{"formula": "CaAg2F6", "sg": "P-1", "xc": "r²SCAN+rVV10", "rms displacement at 298 K (Ag, a) [Å]": 0.097, "rms displacement at 298 K (Ag, b) [Å]": 0.104, "rms displacement at 298 K (Ag, c) [Å]": 0.087, "rms displacement at 298 K (Ca, a) [Å]": 0.093, "rms displacement at 298 K (Ca, b) [Å]": 0.095, "rms displacement at 298 K (Ca, c) [Å]": 0.090}
{"formula": "CuCr(PO4)2", "sg": "P21/m", "xc": "r²SCAN+U", "rms displacement at 298 K (P, a) [Å]": 0.065, "rms displacement at 298 K (P, b) [Å]": 0.065, "rms displacement at 298 K (P, c) [Å]": 0.059, "rms displacement at 298 K (O, a) [Å]": 0.079, "rms displacement at 298 K (O, b) [Å]": 0.084, "rms displacement at 298 K (O, c) [Å]": 0.078}
{"formula": "AgGaS2", "sg": "Pna21", "xc": "r2SCAN meta-GGA", "rms displacement at 298 K (S, a) [Å]": 0.118, "rms displacement at 298 K (S, b) [Å]": 0.109, "rms displacement at 298 K (S, c) [Å]": 0.109}
{"formula": "YOCl", "sg": "R-3m", "xc": "r²SCAN+rVV10", "rms displacement at 298 K (Y, c) [Å]": 0.092, "rms displacement at 298 K (Y, perpendicular to c) [Å]": 0.072, "rms displacement at 298 K (O, c) [Å]": 0.098, "rms displacement at 298 K (O, perpendicular to c) [Å]": 0.081, "rms displacement at 298 K (Cl, c) [Å]": 0.098, "rms displacement at 298 K (Cl, perpendicular to c) [Å]": 0.103}